| crystal | space group | method | result |
|---|---|---|---|
| Ge2SeS | Pmc21 | r²SCAN+rVV10 | Ge a-axis RMS displacement at 298 K 0.109 angstrom; b-axis RMS displacement of Ge at 298 K 0.129 angstrom; 298 K rms displacement ⟨u_c²⟩^(1/2) of germanium atoms 0.123 angstrom; Se a-axis RMS displacement at 298 K 0.098 angstrom; b-axis RMS displacement of Se at 298 K 0.121 angstrom; 298 K rms displacement ⟨u_c²⟩^(1/2) of selenium atoms 0.116 angstrom |
| CrMnNaF6 | P321 | r²SCAN+U | 298 K rms displacement ⟨u_c²⟩^(1/2) of fluorine atoms 0.130 angstrom; rms vibrational amplitude of fluorine in a direction perpendicular to c at 298 K 0.120 angstrom |
| La2GeO4(CO3) | P-1 | r2SCAN | La a-axis RMS displacement at 298 K 0.079 angstrom; b-axis RMS displacement of La at 298 K 0.082 angstrom; 298 K rms displacement ⟨u_c²⟩^(1/2) of lanthanum atoms 0.075 angstrom; Ge a-axis RMS displacement at 298 K 0.066 angstrom; b-axis RMS displacement of Ge at 298 K 0.068 angstrom; 298 K rms displacement ⟨u_c²⟩^(1/2) of germanium atoms 0.070 angstrom |
| Zr5Te4 | I4/m | r2SCAN | 298 K rms displacement ⟨u_c²⟩^(1/2) of zirconium atoms 0.082 angstrom; rms vibrational amplitude of zirconium in a direction perpendicular to c at 298 K 0.077 angstrom; 298 K rms displacement ⟨u_c²⟩^(1/2) of tellurium atoms 0.079 angstrom; rms vibrational amplitude of tellurium in a direction perpendicular to c at 298 K 0.082 angstrom |
| Zr3Te | I-4 | r2SCAN | 298 K rms displacement ⟨u_c²⟩^(1/2) of zirconium atoms 0.079 angstrom; rms vibrational amplitude of zirconium in a direction perpendicular to c at 298 K 0.080 angstrom; 298 K rms displacement ⟨u_c²⟩^(1/2) of tellurium atoms 0.074 angstrom; rms vibrational amplitude of tellurium in a direction perpendicular to c at 298 K 0.081 angstrom |
| pharmacolite (CaHAsO4·2H2O) | - | r²SCAN+rVV10 | As a-axis RMS displacement at 298 K 0.087 angstrom; b-axis RMS displacement of As at 298 K 0.090 angstrom; 298 K rms displacement ⟨u_c²⟩^(1/2) of arsenic atoms 0.091 angstrom; O a-axis RMS displacement at 298 K 0.138 angstrom; b-axis RMS displacement of O at 298 K 0.115 angstrom; 298 K rms displacement ⟨u_c²⟩^(1/2) of oxygen atoms 0.139 angstrom |
| CoSb2O4 | P42/m | r²SCAN+U | 298 K rms displacement ⟨u_c²⟩^(1/2) of cobalt atoms 0.079 angstrom; rms vibrational amplitude of cobalt in a direction perpendicular to c at 298 K 0.104 angstrom; 298 K rms displacement ⟨u_c²⟩^(1/2) of antimony atoms 0.098 angstrom; rms vibrational amplitude of antimony in a direction perpendicular to c at 298 K 0.107 angstrom; 298 K rms displacement ⟨u_c²⟩^(1/2) of oxygen atoms 0.094 angstrom; rms vibrational amplitude of oxygen in a direction perpendicular to c at 298 K 0.131 angstrom |
| Ca3BaGe2 | Pmc21 | r2SCAN | Ge a-axis RMS displacement at 298 K 0.116 angstrom; b-axis RMS displacement of Ge at 298 K 0.110 angstrom; 298 K rms displacement ⟨u_c²⟩^(1/2) of germanium atoms 0.117 angstrom |
| In2SiSeS2 | P-1 | r²SCAN+rVV10 | Se a-axis RMS displacement at 298 K 0.162 angstrom; b-axis RMS displacement of Se at 298 K 0.163 angstrom; 298 K rms displacement ⟨u_c²⟩^(1/2) of selenium atoms 0.167 angstrom; S a-axis RMS displacement at 298 K 0.170 angstrom; b-axis RMS displacement of S at 298 K 0.157 angstrom; 298 K rms displacement ⟨u_c²⟩^(1/2) of sulfur atoms 0.151 angstrom |
| BiMnO5P | P21/c | r²SCAN+U | P a-axis RMS displacement at 298 K 0.083 angstrom; b-axis RMS displacement of P at 298 K 0.069 angstrom; 298 K rms displacement ⟨u_c²⟩^(1/2) of phosphorus atoms 0.073 angstrom; O a-axis RMS displacement at 298 K 0.105 angstrom; b-axis RMS displacement of O at 298 K 0.099 angstrom; 298 K rms displacement ⟨u_c²⟩^(1/2) of oxygen atoms 0.102 angstrom |
| AgCu2SbS4 | I-42m | r2SCAN | 298 K rms displacement ⟨u_c²⟩^(1/2) of sulfur atoms 0.118 angstrom; rms vibrational amplitude of sulfur in a direction perpendicular to c at 298 K 0.111 angstrom |
| Sr2CaO3 | Fddd | r2SCAN | Sr a-axis RMS displacement at 298 K 0.074 angstrom; b-axis RMS displacement of Sr at 298 K 0.074 angstrom; 298 K rms displacement ⟨u_c²⟩^(1/2) of strontium atoms 0.074 angstrom; Ca a-axis RMS displacement at 298 K 0.078 angstrom; b-axis RMS displacement of Ca at 298 K 0.079 angstrom; 298 K rms displacement ⟨u_c²⟩^(1/2) of calcium atoms 0.079 angstrom |
| SrCu2(BO3)2 | I-42m | r2SCAN | 298 K rms displacement ⟨u_c²⟩^(1/2) of strontium atoms 0.099 angstrom; rms vibrational amplitude of strontium in a direction perpendicular to c at 298 K 0.092 angstrom; 298 K rms displacement ⟨u_c²⟩^(1/2) of copper atoms 0.154 angstrom; rms vibrational amplitude of copper in a direction perpendicular to c at 298 K 0.071 angstrom; 298 K rms displacement ⟨u_c²⟩^(1/2) of boron atoms 0.127 angstrom; rms vibrational amplitude of boron in a direction perpendicular to c at 298 K 0.073 angstrom |
| RbNH2SO3 | Pbca | r2SCAN | Rb a-axis RMS displacement at 298 K 0.145 angstrom; b-axis RMS displacement of Rb at 298 K 0.146 angstrom; 298 K rms displacement ⟨u_c²⟩^(1/2) of rubidium atoms 0.146 angstrom; N a-axis RMS displacement at 298 K 0.144 angstrom; b-axis RMS displacement of N at 298 K 0.131 angstrom; 298 K rms displacement ⟨u_c²⟩^(1/2) of nitrogen atoms 0.156 angstrom |
| MnTaP | Pnma | r2SCAN | P a-axis RMS displacement at 298 K 0.059 angstrom; b-axis RMS displacement of P at 298 K 0.057 angstrom; 298 K rms displacement ⟨u_c²⟩^(1/2) of phosphorus atoms 0.062 angstrom |
| olivine-type SnCa2S4 | - | r²SCAN+rVV10 | Ca a-axis RMS displacement at 298 K 0.123 angstrom; b-axis RMS displacement of Ca at 298 K 0.117 angstrom; 298 K rms displacement ⟨u_c²⟩^(1/2) of calcium atoms 0.111 angstrom; Sn a-axis RMS displacement at 298 K 0.112 angstrom; b-axis RMS displacement of Sn at 298 K 0.112 angstrom; 298 K rms displacement ⟨u_c²⟩^(1/2) of tin atoms 0.088 angstrom |
| HfCaLi2F8 | I-4 | r2SCAN | 298 K rms displacement ⟨u_c²⟩^(1/2) of lithium atoms 0.131 angstrom; rms vibrational amplitude of lithium in a direction perpendicular to c at 298 K 0.106 angstrom; 298 K rms displacement ⟨u_c²⟩^(1/2) of calcium atoms 0.079 angstrom; rms vibrational amplitude of calcium in a direction perpendicular to c at 298 K 0.090 angstrom; 298 K rms displacement ⟨u_c²⟩^(1/2) of hafnium atoms 0.070 angstrom; rms vibrational amplitude of hafnium in a direction perpendicular to c at 298 K 0.077 angstrom |
| IrPTe | P21/c | r2SCAN | Te a-axis RMS displacement at 298 K 0.058 angstrom; b-axis RMS displacement of Te at 298 K 0.055 angstrom; 298 K rms displacement ⟨u_c²⟩^(1/2) of tellurium atoms 0.057 angstrom |
| ZnSiO3 | Pbca | r2SCAN | Zn a-axis RMS displacement at 298 K 0.077 angstrom; b-axis RMS displacement of Zn at 298 K 0.094 angstrom; 298 K rms displacement ⟨u_c²⟩^(1/2) of zinc atoms 0.099 angstrom; Si a-axis RMS displacement at 298 K 0.065 angstrom; b-axis RMS displacement of Si at 298 K 0.067 angstrom; 298 K rms displacement ⟨u_c²⟩^(1/2) of silicon atoms 0.075 angstrom |
| AlScO3 | P21/m | r2SCAN | Sc a-axis RMS displacement at 298 K 0.065 angstrom; b-axis RMS displacement of Sc at 298 K 0.059 angstrom; 298 K rms displacement ⟨u_c²⟩^(1/2) of scandium atoms 0.063 angstrom; Al a-axis RMS displacement at 298 K 0.060 angstrom; b-axis RMS displacement of Al at 298 K 0.059 angstrom; 298 K rms displacement ⟨u_c²⟩^(1/2) of aluminum atoms 0.062 angstrom |
| Cu2O | I41/amd | r2SCAN | 298 K rms displacement ⟨u_c²⟩^(1/2) of copper atoms 0.174 angstrom; rms vibrational amplitude of copper in a direction perpendicular to c at 298 K 0.106 angstrom; 298 K rms displacement ⟨u_c²⟩^(1/2) of oxygen atoms 0.175 angstrom; rms vibrational amplitude of oxygen in a direction perpendicular to c at 298 K 0.086 angstrom |
| IrCs2Te3O12 | C2/m | r2SCAN | Te a-axis RMS displacement at 298 K 0.056 angstrom; b-axis RMS displacement of Te at 298 K 0.053 angstrom; 298 K rms displacement ⟨u_c²⟩^(1/2) of tellurium atoms 0.055 angstrom; O a-axis RMS displacement at 298 K 0.093 angstrom; b-axis RMS displacement of O at 298 K 0.092 angstrom; 298 K rms displacement ⟨u_c²⟩^(1/2) of oxygen atoms 0.093 angstrom |
| VScSbO6 | C2/c | r²SCAN+U | Sb a-axis RMS displacement at 298 K 0.052 angstrom; b-axis RMS displacement of Sb at 298 K 0.056 angstrom; 298 K rms displacement ⟨u_c²⟩^(1/2) of antimony atoms 0.065 angstrom; O a-axis RMS displacement at 298 K 0.070 angstrom; b-axis RMS displacement of O at 298 K 0.071 angstrom; 298 K rms displacement ⟨u_c²⟩^(1/2) of oxygen atoms 0.074 angstrom |
| EuPS3 | P21/c | r2SCAN | Eu a-axis RMS displacement at 298 K 0.125 angstrom; b-axis RMS displacement of Eu at 298 K 0.111 angstrom; 298 K rms displacement ⟨u_c²⟩^(1/2) of europium atoms 0.114 angstrom; P a-axis RMS displacement at 298 K 0.101 angstrom; b-axis RMS displacement of P at 298 K 0.095 angstrom; 298 K rms displacement ⟨u_c²⟩^(1/2) of phosphorus atoms 0.097 angstrom |